DFT results

Fe2Co2Ni (R3m) was studied in SevenNet-l3i5 (machine-learned potential), where its unit-cell volume (hexagonal axes, 15 atoms) equals 168.0 Å³.